Simulation summary

r²SCAN gives amorphous Pd81Cu5Si14 (at.%) (remark: a learned potential made the glass; not converged) a Seebeck coefficient α (T = 300 K) of 0.7 μV/K.
r²SCAN gives amorphous W64N36 (at.%) (remark: a learned potential made the glass; not converged) a Seebeck coefficient α (T = 300 K) of 1.5 μV/K.
r²SCAN predicts that amorphous Ni50W28B22 (at.%) (remark: a learned potential made the glass; not converged) has a Seebeck coefficient α (T = 300 K) of 0.7 μV/K.